First-principles data

ZnMoTeO6 in P21212, F on O's site, site 4c at 0.22 0.67 0.11 / hybrid DFT (HSE06) (remark: further charges may be stable) / charge-state transition level (+1/-1) referenced to the VBM 3.46 eV / charge-state transition level (+1/-1) under the CBM 0.67 eV
Y₂Fe₅C₄ in Fmmm, orthorhombic / DFT (r2SCAN) / reflectance at a wavelength of 450 nm 50 % / reflectance at a wavelength of 550 nm 50 % / reflectance at a wavelength of 633 nm 49 % / reflectance at a wavelength of 650 nm 49 %
SrLaGe in Pnma / DFT (r2SCAN) / volume per atom 32.4 Å³/atom
trigonal yttrium oxyfluoride / DFT (r2SCAN) / D_calc 5.23 g/cm^3 / formation energy with respect to competing phases -28 meV/atom / cohesive energy (E_coh) 6.82 eV/atom [experimental value: density = 5.23 g/cm³ (rhombohedral, powder, X-ray density, X-ray diffraction)]
Cs₂CuCrS₄ in C2/c, monoclinic / r2SCAN+rVV10 / mean net atomic charge of Cs from Bader analysis 0.83 e / mean net atomic charge of Cu from Bader analysis 0.54 e / mean net atomic charge of Cr from Bader analysis 1.34 e / mean net atomic charge of S from Bader analysis -0.88 e
Ba₂TmCu₄O₈ in Cmmm, orthorhombic / DFT (r2SCAN) / Bader volume averaged over Ba sites 22.1 Å3 / Bader volume averaged over Tm sites 11.8 Å3 / Bader volume averaged over Cu sites 11.0 Å3 / Bader volume averaged over O sites 12.4 Å3
non-crystalline Si₃₂C₃₇N₃₁ (ρ = 2.604 g/cm³) / r2SCAN+rVV10 (remark: a learned potential made the glass; this method failed its lab check; its conductivities tend to be low) / Allen–Feldman thermal conductivity κAF at T = 600 K 1.52 W/(m K)
TiIn₃ in I4/mmm, tetragonal / DFT (LDA) / density of states within about 0.2 eV of the Fermi energy 0.538 states/eV per atom / Fermi velocity averaged over the Fermi surface 4.285 10⁵ m/s
Sc3RuGa3Sn2 in P-62m / DFT (r2SCAN) / real part of the dielectric constant at a wavelength of 633 nm 11 / ε2 at 633 nm 19
Ge₃Te₂Se in C2/m, monoclinic, holes / r2SCAN + SOC (remark: The undoped crystal's own electrons and holes change the coefficient by 10 μV/K or more up to 10¹⁸ per cm³ at 300 K, up to 10¹⁹ at 600 K and up to 10²⁰ at 900 K, and the second set's often at heavier doping and lower temperature too. Those values hang on the gap, and on giving electrons and holes the same relaxation time. r2SCAN usually makes a gap too narrow. HSE06 gives these bands a gap of 0.31 eV) / absolute Seebeck coefficient S(T = 600 K) at doping level N = 1e+18 cm⁻³ 91 μV K⁻¹ / absolute Seebeck coefficient S(T = 600 K) at doping level N = 1e+19 cm⁻³ 165 μV K⁻¹ / absolute Seebeck coefficient S(T = 600 K) at doping level N = 1e+20 cm⁻³ 156 μV K⁻¹ / absolute Seebeck coefficient S(T = 600 K) at doping level N = 1e+21 cm⁻³ 65 μV K⁻¹
Y₈PtIn₃ in P6₃mc, hexagonal / DFT (r2SCAN) / Y 4d PDOS at EF (states/eV/Y atom) 0.58 / Pt 5d PDOS at EF (states/eV/Pt atom) 0.13 / In 5s PDOS at EF (states/eV/In atom) 0.008 / In 5p PDOS at EF (states/eV/In atom) 0.18
Fe₁₂NiGe₃ in Pm3̄m, cubic / DFT (r2SCAN) / CIELAB lightness L* 81 / CIELAB red-green coordinate a* -4 / colour coordinate b* 4 / colour coordinate C* (CIELAB) 6
DyZn₂ in Imma, orthorhombic / DFT (r2SCAN) / F_vib(50 K) 22 meV/atom / F_vib(100 K) 16 meV/atom / F_vib(200 K) -9 meV/atom / F_vib(298 K) -46 meV/atom / F_vib(600 K) -203 meV/atom / F_vib(1000 K) -470 meV/atom
magnesium germanium arsenide in I4̄2d, tetragonal / DFT-PBEsol / calculated band gap 0.68 eV
Zr₂CoGe in P2₁/m, monoclinic, (010) plane strained biaxially by +0.5% / DFT (r2SCAN) / density of states within about 0.2 eV of the Fermi energy 0.916 states/eV per atom / energy difference ΔE with respect to the unstrained lattice 0.457 meV/atom / mean in-plane normal stress in the tension-positive convention 0.819 GPa
NaLi3Be2S4 in Cm, at 4 GPa / DSH / calculated Eg^dir 6.014 eV